DFT results

formula; symmetry; case; theory; exchange splitting of the conduction band minimum from G0W0 on top of r2SCAN+U including spin-orbit coupling [eV]
CuPd3O4; Pmna; start: r²SCAN+U; G0W0 from r²SCAN+U with spin-orbit coupling; 0.00